First-principles data

compound & space group & method & energy relative to the composition-weighted average of Y$_2$O$_3$ and La$_2$O$_3$ in their C2/m forms [meV/atom] \\
\hline
La$_3$YO$_6$ & Cm & r²SCAN+rVV10 & 19.91 \\